First-principles data

We ran DFT (r2SCAN) on LiInP₂O₇ [P2₁] and found that its isochoric heat capacity (50 K) is 26 J/(mol K), its isochoric heat capacity (100 K) is 70 J/(mol K), its isochoric heat capacity (200 K) is 136 J/(mol K), its isochoric heat capacity (298 K) is 177 J/(mol K), its isochoric heat capacity (600 K) is 236 J/(mol K) and its isochoric heat capacity (1000 K) is 258 J/(mol K).
We ran r2SCAN+rVV10 on SbAs₂ [C2/m] and found that its energy above hull is 91 meV/atom, its cohesive energy is 2.89 eV/atom, its states at Fermi level is 0.13 per eV per atom, its unenhanced Sommerfeld coefficient is 0.93 mJ/(mol K²), its density is 5.51 g/cm³ and its formation energy with spin-orbit coupling is 0.083 eV/atom.
When beta-Y₂NCl₃ is calculated with DFT (r2SCAN), the vibrational entropy (50 K) is 13.8 J/(mol K), the vibrational entropy (100 K) is 51.0 J/(mol K), the vibrational entropy (200 K) is 120.0 J/(mol K), the vibrational entropy (298 K) is 170.4 J/(mol K), the vibrational entropy (600 K) is 268.2 J/(mol K) and the vibrational entropy (1000 K) is 343.2 J/(mol K).
Experimentally, SnS (Pnma) has a heat capacity of 49.25 J/(mol K) (298 K). We ran r2SCAN+rVV10 on SnS [P1̄] and found that its isochoric heat capacity (50 K) is 20.0 J/(mol K), its isochoric heat capacity (100 K) is 34.6 J/(mol K), its isochoric heat capacity (200 K) is 44.8 J/(mol K), its isochoric heat capacity (298 K) is 47.4 J/(mol K), its isochoric heat capacity (600 K) is 49.2 J/(mol K) and its isochoric heat capacity (1000 K) is 49.6 J/(mol K).